lithium palladium iodide Li2PdI4 [I4/m, #87] by r2SCAN+rVV10 → mass density 4.66 g/cm3, decomposition energy (negative if stable) 72 meV atom⁻¹, E_coh per atom 2.75 eV atom⁻¹
niobium molybdenum germanide Nb2MoGe [P42/mmc, #131], pair: Mo Nb by PET-MAD, in a cluster expansion on structures that the potential relaxed and DFT didn't → anti-site defect concentration at T = 1000 K (MLIP-trained CE) 66.7 %, cluster-expansion ordering energy based on a machine-learned interatomic potential -3 meV atom⁻¹
ZrGa3 intermetallic [I4/mmm, #139] by DFT (r2SCAN) → in-plane ρλ product 14.97 10⁻¹⁶ Ω m², ρλ along the c-axis 16.51 10⁻¹⁶ Ω m²
potassium hafnium fluoride KHfF5 [C2/c, #15] by DFT (r2SCAN) → optical permittivity ε_opt 2.05, wavenumber of the lowest optical phonon at the Γ point -26 cm-1, highest phonon frequency at Γ with the non-analytical term correction 619 cm-1
iron molybdenum fluoride FeMoF6 [R-3, #148], double counting: following, kelvin: 600 by PBEsol+DMFT at 600 K, paramagnetic → gap in the paramagnetic DMFT spectral function 3.4 eV, largest screened local moment along one axis from paramagnetic DMFT 4.9 μ_B, largest DMFT instantaneous local moment m_inst along the spin quantisation axis 4.87 μ_B
CaLa5Al2 intermetallic [Amm2, #38] by DFT (r2SCAN) → decomposition energy (negative if stable) 35 meV atom⁻¹, D(EF) 1.08 per eV per atom
Cs2NiP2 [Cmcm] by DFT (r2SCAN) → mass density 4.26 g/cm3, decomposition energy (negative if stable) -44 meV atom⁻¹, E_coh per atom 3.15 eV atom⁻¹
Y2OsBr2 [R-3m] by rev-vdW-DF2 → enthalpy of formation -0.96 eV atom⁻¹
BiSnI2 [R-3m] by r2SCAN+rVV10 → mass density 6.09 g/cm3, decomposition energy (negative if stable) 16 meV atom⁻¹, E_coh per atom 2.61 eV atom⁻¹, D(EF) 0.01 per eV per atom
corundum-type Co2O3 by r2SCAN+U → incompressibility 276 GPa
rubidium iridium oxide RbIrO3 [Cmcm, #63] by DFT (r2SCAN) → mass density 7.81 g/cm3, E_coh per atom 4.44 eV atom⁻¹, D(EF) 0.36 per eV per atom
Cu3Al3Ge8Se14 [C2, #5] by DFT (r2SCAN) → m*_DOS,e 2.02 m_0, effective electron mass mn* in the direction of lowest mass 0.28 m_0, effective electron mass mn* in the direction of largest mass 3.49 m_0, splitting between the lowest and next conduction bands at the conduction band minimum 0.14 eV, hole DOS mass 1.11 m_0, hole effective mass in the lightest direction 1.04 m_0